Compound  Space group  Theory  Result
Mn(VO)2(PO4)2·4H2O  No. 87  r²SCAN+U  electron mass (in the ab plane) 46 m_e; electron mass (along c) 16 m_e
Li2Ba3V2O7Cl4  C2/m  r2SCAN  electron mass (along a) 4.9 m_e; electron mass (along b) 11 m_e